Ba4Zr3HfO12 in P4/mmm by r2SCAN => cell volume (20 atoms) 296.0 Å³, volume per atom 14.80 Å³
Rh2VSn in I4/mmm by HSE06+D3 => volume of the conventional unit cell 116.6 Å³, number of atoms in the cell 8, volume per atom 14.57 Å³
Rh3Sn in I4/mmm by rSCAN => unit-cell volume (8 atoms) 120.8 Å³
ordered CaPd2Si0.5Ge0.5As in Amm2 by r2SCAN => cell volume V (20 atoms) 367.7 Å³
Ga4NPAs2 in Pmm2 by PET-OMAD-S (machine-learned potential) => unit-cell volume 149.8 Å³, number of formula units Z 1
Sr2AuCuAs2 in P-6m2 by HSE06 => volume of the conventional unit cell (Z = 1) 143.0 Å³, volume per atom 23.83 Å³
GeSi3 in R-3m by r²SCANh => unit cell volume (hexagonal axes) 495.0 Å³, number of formula units Z 6, volume per atom 20.62 Å³
PdZn5 in Cmmm by PBEsol => unit cell volume (12 atoms) 164.3 Å³, volume per atom 13.69 Å³
Rb2AgNbS4 in Fddd by r²SCAN+rVV10 => unit-cell volume 1850 Å³, number of atoms in the cell 64, volume per atom 28.91 Å³
Li2MgSn2 in I4/mmm by PBE => unit-cell volume (Z = 2) 209.1 Å³, volume per atom 20.91 Å³
ordered Zr0.5Ti0.5O2 in P2_1/m by PET-MAD-S 1.6 (machine-learned potential) => cell volume 130.8 Å³, number of atoms in the cell 12
Sb2O5 in C2/c by MACE-MPA-0 (machine-learned potential) => unit cell volume 335.1 Å³, number of formula units Z 4